Computed values

According to HSE, the H interstitial in zinc-blende indium(III) phosphide (remark: shallow levels aren't counted) has a highest stable charge state of 1 e and a lowest stable charge state q_min of -1 e.